Computed values

Calculations on Al3Ga3N2P4 (space group P3m1, no. 156) with GGA-PBEsol yield a unit cell volume of 201.8 Å³ and a number of formula units Z of 1.